Simulation summary

rutile GeO2 in P42/mnm, +2% equibiaxial strain in (110) by DFT-r2SCAN => strain perpendicular to the (110) plane -0.648 %